compound, symmetry, system, functional, volume [Å³/atom]
NbMo2O6, Pc, -, r2SCAN+U, 11.9
cubic perovskite cesium cadmium fluoride, -, (001) in-plane biaxial strain of -1%, PET-OMat-S (machine-learned potential), 18.7